Computed values

We ran PBE on ordered Hf0.5Zr0.5SnSi2O8 [P-4m2] and found that its unit cell volume (24 atoms) is 265.9 Å³ and its volume per atom is 11.08 Å³. We ran PBE+D3(BJ) on Sn2S2SeTe [P3m1] and found that its cell volume is 149.9 Å³ and its number of formula units Z is 1.